Computed values

Fe3Pb [P63/mmc, No. 194] by r²SCAN → unit cell volume (8 atoms) 122.7 Å³, volume per atom 15.33 Å³
SrMg2Ag [Cmcm, No. 63] by PET-OMat-S (machine-learned potential) → unit cell volume (Z = 4) 439.5 Å³, volume per atom 27.47 Å³
gallium phosphide (GaP) [P42/mnm, No. 136] by optB88-vdW → unit cell volume 175.3 Å³, number of atoms in the cell 8
GeSiN2O [Cm, No. 8] by GGA-PBE → volume of the unit cell 261.8 Å³, number of formula units Z 4
ZnAl2GeN4 [Pm] by r²SCANh → unit-cell volume (8 atoms) 86.71 Å³
RbAu [Fm-3m] by r²SCAN+rVV10 → unit-cell volume 320.5 Å³, number of formula units Z 4
ScSn2 [I41/amd, No. 141] by r²SCAN → conventional cell volume 564.5 Å³, number of formula units Z 8
K2TiBr4I2 [C2/m] by BEEF-vdW → cell volume V 675.7 Å³, number of atoms in the cell 18